We ran r2SCAN+rVV10 with HSE06 band edges on P-3m1 Ag2F(10-10) on I-4 ZnGa2Te4(100) (remark: this method failed a lab check: a barrier's change between two metals on one substrate) and found that its Schottky barrier height for electrons is 1.29 eV and its Schottky barrier height for holes is 0.254 eV.

We ran r2SCAN with HSE06 band edges on a Pt$_{2}$Ge contact to silicon (111) and found that its Schottky barrier height for electrons is 1.00 eV and its Schottky barrier height for holes is 0.12 eV.

When a ScIr contact to H-terminated diamond (110) is calculated with r2SCAN with HSE06 band edges (remark: this method failed its lab check), the Schottky barrier height for electrons is 4.71 eV and the Schottky barrier height for holes is 0.59 eV.

We ran r2SCAN+rVV10 with HSE06 band edges on an YZn (100) (Pm$\bar{3}$m) contact to calcium titanate (010) (Pnma) (remark: this method failed a lab check: a barrier's change between two metals on one substrate) and found that its Schottky barrier height for electrons is 0.183 eV and its Schottky barrier height for holes is 3.74 eV.

When a Ni$_{2}$In contact to zinc oxide (0001) is calculated with r2SCAN with HSE06 band edges (remark: this method failed its lab check), the Schottky barrier height for electrons is 0.25 eV and the Schottky barrier height for holes is 2.24 eV.

We ran r2SCAN+rVV10 with HSE06 band edges on Rh(001) on BaO-ended BaTiO3(001) (cubic perovskite structure) (remark: the interface didn't stay intact) and found that its Schottky barrier height for electrons is 1.46 eV.

We ran r2SCAN+rVV10 with HSE06 band edges on a LaNi$_{2}$ (100) (Fd$\bar{3}$m) contact to calcium sulfide (100) (Fm$\bar{3}$m) (remark: this method failed a lab check: a barrier's change between two metals on one substrate) and found that its Schottky barrier height for electrons is 0.392 eV and its Schottky barrier height for holes is 3.00 eV.

We ran r2SCAN+rVV10 with HSE06 band edges on a BaAg$_{2}$ (112) (Imma) contact to silicon carbide (110) (F$\bar{4}$3m) (remark: this method failed a lab check: a barrier's change between two metals on one substrate) and found that its Schottky barrier height for electrons is 0.515 eV and its Schottky barrier height for holes is 1.71 eV.